intermetallic CaNiZn<sub>2</sub> (No. 63)
functional: r²SCAN
volume of the conventional unit cell: 287.0 Å³
number of atoms in the cell: 16
volume per atom: 17.94 Å³

Al<sub>2</sub>NP (No. 160)
functional: PET-OMAD-S (machine-learned potential)
unit cell volume (hexagonal axes): 179.4 Å³
number of formula units Z: 3

PbSnO<sub>2</sub>S (No. 123)
functional: PBE
conventional cell volume: 87.98 Å³
number of formula units Z: 1

intermetallic Ba<sub>2</sub>In<sub>6</sub>Sn (No. 164)
functional: PBEsol
cell volume V: 261.9 Å³
number of atoms in the cell: 9

Sr<sub>3</sub>Co<sub>2</sub>O<sub>5</sub>Br<sub>2</sub> (No. 64)
functional: r2SCAN+U+rVV10
unit cell volume: 790.1 Å³
number of formula units Z: 4
volume per atom: 16.46 Å³

SrAlSiH (No. 156)
functional: PET-OMAD-S (machine-learned potential)
unit cell volume: 73.48 Å³
number of atoms in the cell: 4

C<sub>32</sub>H<sub>34</sub>N<sub>2</sub>O<sub>2</sub>Se<sub>2</sub> (No. 2)
functional: rVV10
volume of the conventional unit cell (Z = 1): 648.4 Å³
volume per atom: 9.006 Å³

Sr3Hg2 (P4/mbm)
functional: r²SCAN
volume of the unit cell (10 atoms): 363.2 Å³

intermetallic AuAgIn (No. 216)
functional: LDA
unit cell volume (Z = 4): 250.3 Å³
volume per atom: 20.86 Å³

BiInTa<sub>2</sub>O<sub>8</sub> (bismuth indium tantalum oxide) (No. 2)
functional: r²SCAN
volume of the unit cell (Z = 2): 306.0 Å³
volume per atom: 12.75 Å³

BaRh3P3 (Fmmm)
functional: r2SCAN+rVV10
unit cell volume: 1170 Å³
number of atoms in the cell: 56

CSi<sub>11</sub> (No. 5)
functional: LDA
remark: doubtful: it relaxed to a cell whose proportions differ from the given one's by over 8%
unit cell volume: 426.9 Å³
number of atoms in the cell: 24

C<sub>5</sub>H<sub>9</sub>Cl<sub>2</sub>O<sub>3</sub>V (No. 15)
functional: r2SCAN+rVV10
unit cell volume (Z = 8): 1643 Å³
volume per atom: 10.27 Å³

silver bismuth sulfide (No. 156)
functional: rev-vdW-DF2
unit cell volume (4 atoms): 111.3 Å³

orthorhombic tridymite (silica) (No. 20)
functional: PET-MAD-S 1.6+D3(BJ) (machine-learned potential)
volume of the unit cell (Z = 8): 346.6 Å³
volume per atom: 14.44 Å³

C<sub>2</sub>As<sub>4</sub>O<sub>4</sub>Se<sub>3</sub> (No. 15)
functional: r2SCAN+D4
unit-cell volume (Z = 4): 1083 Å³

intermetallic TaRuIrCo (No. 47)
functional: PBEsol
cell volume (4 atoms): 54.23 Å³

cubic calcium zirconate
functional: rigid-ion Morse (force field)
unit-cell volume (5 atoms): 70.15 Å³

Sn2(PO4)F (P21/c)
functional: r2SCAN+rVV10
unit-cell volume (64 atoms): 965.8 Å³

chalcopyrite copper indium telluride
functional: r2SCANh
conventional cell volume: 483.2 Å³
number of atoms in the cell: 16

CsAgMgI<sub>4</sub> (cesium silver magnesium iodide) (No. 23)
functional: r2SCAN+rVV10
unit-cell volume: 601.4 Å³
number of atoms in the cell: 14

beta-indium(III) selenide
functional: LDA
conventional cell volume (hexagonal axes, Z = 3): 360.4 Å³

4H-Ge (P63/mmc)
functional: Tersoff (force field)
unit cell volume: 181.0 Å³
number of atoms in the cell: 8

intermetallic BaSr<sub>3</sub>Cu<sub>2</sub> (No. 12)
functional: PBEsol
volume of the conventional unit cell: 898.6 Å³
number of formula units Z: 4

Al<sub>6</sub>PAs<sub>3</sub>Sb<sub>2</sub> (No. 25)
functional: PET-MAD-S 1.6+D3(BJ) (machine-learned potential)
unit cell volume (12 atoms): 290.3 Å³

zinc silicon arsenide (No. 156)
functional: PET-OMAD-S (machine-learned potential)
unit cell volume (Z = 1): 86.72 Å³
volume per atom: 21.68 Å³

Lu<sub>2</sub>RuO<sub>6</sub> (lutetium ruthenium oxide) (No. 13)
functional: r²SCAN
cell volume: 423.4 Å³
number of formula units Z: 4

WMoGeSi<sub>3</sub> (No. 8)
functional: PET-MAD-S 1.6 (machine-learned potential)
volume of the conventional unit cell: 164.7 Å³
number of atoms in the cell: 12
volume per atom: 13.73 Å³

InVBr3 (Cmcm)
functional: r2SCAN+rVV10
cell volume V: 570.0 Å³
number of formula units Z: 4
volume per atom: 28.50 Å³

åkermanite (dicalcium magnesium disilicate)
functional: RPBE
volume of the conventional unit cell (Z = 2): 327.6 Å³
volume per atom: 13.65 Å³

BaHfP<sub>2</sub> (barium hafnium phosphide) (No. 122)
functional: HSEsol
unit-cell volume (16 atoms): 463.5 Å³

NpSi (neptunium silicide) (No. 62)
functional: r²SCAN
volume of the unit cell: 180.8 Å³
number of formula units Z: 4
volume per atom: 22.60 Å³